At the r²SCAN level, Tl₂SnO₃ (No. 62) (evaluated at temperature T = 300 K) shows a median phonon mean free path for heat conduction of 5.0 nm, a median group velocity of heat-carrying phonons of 1.6 km/s and a median phonon lifetime (heat-carrying modes) of 1.8 ps.